Compound & Symmetry & Method & Remark & Enthalpy of formation [eV/atom] \\
\hline
Ag5Sn & C2 & GGA-PBEsol & - & -0.04 \\
CeLa3Rb4Se8 & R-3m & r2SCAN+rVV10 & - & -2.07 \\
ZnPt3Y4 & Imm2 & r²SCAN & - & -1.09 \\
GaIn3N2SbP & Cm & HSE & - & 0.09 \\
half-Heusler ZrCoSb & F-43m & BLYP & - & -0.68 \\
Cu2CeLaSi2 & P-6m2 & MACE-MPA-0 (machine-learned potential) & - & -0.59 \\
InSrBa2 & P4/mmm & mBEEF & - & -0.29 \\
K2RbNaOI2 & I4mm & rSCAN & - & -1.51 \\
Co2RuGa4 & I4/mmm & r²SCAN & - & -0.21 \\
TiCoAl & Pnma & r²SCAN & - & -0.42 \\
Ga5In2Ag & P21/m & r²SCAN & - & 0.07 \\
NbWTa & Amm2 & r²SCAN & - & -0.04 \\
K2Ag2SeTe & P-6m2 & PET-OMAD-S (machine-learned potential) & - & -0.61 \\
InLu2Se & R-3m & BLYP & doubtful: it includes the strain energy of another functional's geometry & -0.94 \\
AlMn3Ti2 & P63/mmc & r²SCAN & - & -0.21 \\
CuY3Se6 & P21/m & r²SCAN & - & -1.67 \\